DFT results

r²SCAN+D3(BJ) predicts that Ti3S2Se4 in No. 156 has a unit cell volume (9 atoms) of 188.2 Å³.

DFT-r2SCAN predicts that Fe3GaTe2 in P63/mmc has a unit cell volume of 246.8 Å³ and a number of atoms in the cell of 12.

PET-OMAD-S (machine-learned potential) gives Na4Ca4As3P in No. 215 a cell volume (12 atoms) of 319.9 Å³.

DFT-r2SCAN gives IrZnGa in No. 189 a unit-cell volume of 131.0 Å³, a number of atoms in the cell of 9 and a volume per atom of 14.55 Å³.

r²SCAN+U predicts that SrCaMnO4 in I4mm has a unit cell volume (Z = 2) of 170.4 Å³ and a volume per atom of 12.17 Å³.

MACE-MPA-0 (machine-learned potential) gives Pb3SeTe2 in No. 164 a volume of the unit cell of 201.9 Å³ and a number of atoms in the cell of 6.

DFT-PBEsol gives Zr6Ta3Ir2Rh in No. 65 a cell volume V of 442.4 Å³ and a number of atoms in the cell of 24.

PET-OMat-S (machine-learned potential) gives HfGe3O8 in No. 12 a unit cell volume (24 atoms) of 251.4 Å³ and a volume per atom of 10.48 Å³.